DFT results

crystal	symmetry	method	average interband contribution to Im(ε) in the 800–2500 nm range
La4Pt2I3	#164	r2SCAN+rVV10	14
Ba2Se	#164	r2SCAN+rVV10	7.9
HfRhSn	#189	r2SCAN meta-GGA	16
ScGaAl2	#123	r2SCAN meta-GGA	13
ScGe (scandium monogermanide)	#141	r2SCAN meta-GGA	22
Mn5Ir	Cmmm	r2SCAN meta-GGA	27
Sc4Al3Si	#25	r2SCAN meta-GGA	27
AgGe2TeSe2	#36	r2SCAN+rVV10	9.0
VRuRh	#194	r2SCAN meta-GGA	40
BaRh6As4	#187	r2SCAN meta-GGA	26
Pd6Sn2As	#189	r2SCAN meta-GGA	31
Ca2Cu3As4	#72	r2SCAN meta-GGA	12
Co2WAl	#123	r2SCAN meta-GGA	29